{"formula": "orthorhombic VWO₄", "sg": "Pmn2₁, No. 31", "case": "superlattice, 2/2 stacking", "xc": "DFT-r2SCAN", "mean W–neighbor distance (6 nearest neighbors) [Å]": 1.996}